Calculated properties

## Cs3As [No. 185]
r2SCAN meta-GGA results
unit-cell volume (24 atoms): 1147 Å³

## TaNb3C4 [Pm-3m]
r2SCAN meta-GGA results
unit cell volume: 90.98 Å³
number of formula units Z: 1
volume per atom: 11.37 Å³

## 2H-AgGaO2 [P63/mmc]
DFT (PBEsol) results
conventional cell volume (8 atoms): 95.44 Å³
volume per atom: 11.93 Å³

## ZrTi5W2Zn4 [No. 139]
PET-OMat-S (machine-learned potential) results
volume of the unit cell: 394.4 Å³
number of formula units Z: 2

## MgSc2Co [No. 123]
WC results
unit cell volume: 75.99 Å³
number of formula units Z: 1

## SrMgHfTiO6 [Pmm2]
DFT (PBEsol) results
unit cell volume (Z = 1): 129.8 Å³

## In2Ga2AlAs5 [No. 44]
PET-MAD-S 1.6 (machine-learned potential) results
volume of the conventional unit cell (20 atoms): 500.1 Å³

## In2PAs [No. 160]
GFN1-xTB (tight binding) results
unit cell volume (hexagonal axes): 326.9 Å³
number of atoms in the cell: 12